Calculated properties

* Cr3NiPt12 (space group P4/mmm, no. 123): DFT-r2SCAN states at the Fermi level per eV per atom of its element (Cr 3d) 1.24, states at the Fermi level per eV per atom of its element (Ni 3d) 1.84, states at the Fermi level per eV per atom of its element (Pt 5d) 1.07
* ZrSnTe4 (space group Cmc21, no. 36): r²SCAN+rVV10 elastic constant (C11) 81.2 GPa, elastic constant (C12) 13.9 GPa, elastic constant (C13) 13.2 GPa, elastic constant (C22) 27.8 GPa, elastic constant (C23) 13.7 GPa, elastic constant (C33) 62.2 GPa
* NASICON NaTi2(PO4)3, p-type carriers: r²SCAN with spin–orbit coupling highest power factor over relaxation time (300 K) 6.8 ×10¹⁰ W/(m K² s), highest power factor over relaxation time (600 K) 13 ×10¹⁰ W/(m K² s), highest power factor over relaxation time (900 K) 15 ×10¹⁰ W/(m K² s)
* Rb2CdCrCl6 (space group I4/mmm): r²SCAN+U+rVV10 formation energy -1.74 eV per atom
* ZrPd8In2 (space group C2/m, no. 12): DFT-r2SCAN permittivity at 633 nm (ε1) -1.2, permittivity at 633 nm (ε2) 22
* HgGaAlSe2S2 (space group C2, no. 5): r²SCAN+rVV10 electron effective mass 0.21 electron masses
* Rb3TlV2O8 (space group P-3m1, no. 164): DFT-r2SCAN energy above hull 6 meV/atom, cohesive energy 4.79 eV/atom, density 4.78 g/cm³, formation energy with spin-orbit coupling -2.181 eV/atom
* MgIn2 (space group P2/m): DFT-r2SCAN electrons per atom (filled shells, In 5s) 1.3, band centre from the Fermi level (filled shells, In 5s) -5.08 eV, electrons per atom (filled shells, In 5p) 2.3, band centre from the Fermi level (filled shells, In 5p) -3.32 eV
* Sc3Mg2Ir (space group Cmmm, no. 65): DFT-r2SCAN width of hyperbolic range 0.00 eV, mean interband ε2 from 800 to 2500 nm 35
* MgHf4N5 (space group I4/m): DFT-PBEsol density of states within about 0.4 eV of the Fermi level 0.203 states/eV per atom
* Zn3In2O6 (space group R3m, no. 160): r²SCAN+D3(BJ)-ATM formation energy -1.66 eV per atom
* AuAl (space group P21/m, no. 11): DFT-PBEsol formation energy -0.43 eV per atom; vs lab value: AuAl (phase not stated): formation enthalpy = -18.5 kcal/mol (298 K)
* Ba0.3Sr2.7V2O8 (space group R-3m, no. 166), random solid solution: DFT-HSE06 (remark: The cell didn't keep the structure that is given, since the atoms of one kind of site moved 0.20 Å together, so its values are those of a distorted form) calculated band gap 5.33 eV
* Hg2Cd3Se3Te2 (space group Cm, no. 8): TM (remark: doubtful: it includes the strain energy of another functional's geometry) formation energy -0.29 eV per atom
* Pu2SeS2 (space group Immm, no. 71): r²SCAN+rVV10 sizes of spin moments (with spin-orbit coupling, Pu) 4.52 μB
* K3LaPu2Se6 (space group C2/m, no. 12): r²SCAN+rVV10 magnetic moment 0.00 μB per atom